With r²SCAN+rVV10, we obtain for Sr2NBr in P63/mmc an energy separation between the two highest valence bands of 0.00 eV.
Calculations on ScAu4Zn2Al in R-3m with DFT-r2SCAN yield a 3d-projected electron count per Sc site in the occupied bands of 2.0, a centre of gravity of the occupied Sc 3d states with respect to the Fermi energy of -2.57 eV, a 5d-projected electron count per Au site in the occupied bands of 9.7, a centre of gravity of the occupied Au 5d states with respect to the Fermi energy of -5.34 eV, a 3d-projected electron count per Zn site in the occupied bands of 10 and a centre of gravity of the occupied Zn 3d states with respect to the Fermi energy of -7.82 eV.
Calculations on PtFe₄Hf₅ in P4/mmm with r²SCAN + spin-orbit coupling yield a Pt orbital moment for magnetization along the b axis of 0.024 Bohr magnetons and a Pt orbital magnetic moment (spin quantization axis along a) of 0.017 Bohr magnetons.
With DFT-HSE06, we obtain for C₈H₁₄O₁₀S₂ in P2₁ a theoretical band gap Eg of 6.3 eV.
With DFT-r2SCAN, we obtain for Si on Ge's site next to a vacancy of Ge in rutile GeO2 in P42/mnm (remark: Si_Ge–v_Ge can rearrange into a lower defect) a (3-/2-) level relative to the valence band maximum of 0.95 eV.
With DFT-HSE06, we obtain for Zn₁₁SiSb₁₀ in P1 a theoretical smallest valence-to-conduction band separation at the same k-point of 0.61 eV.
With DFT-PBEsol, we obtain for Zr₂Lu₃Sc in P6̄2m a c33 of 126.5 GPa, a c44 of 35.31 GPa, a polycrystalline Poisson's ratio ν (Hill average) of 0.251, a speed of sound (longitudinal, polycrystalline) of 3.764 km s⁻¹, a transverse sound velocity vt of the polycrystalline aggregate of 2.171 km s⁻¹ and a Debye characteristic temperature from elastic data of 245.9 K.
With PET-OMat-S (machine-learned potential), we obtain for monoclinic copper germanium sulfide in Cc a lowest optical phonon frequency at Γ (imaginary shown as negative) of 59.07 cm-1.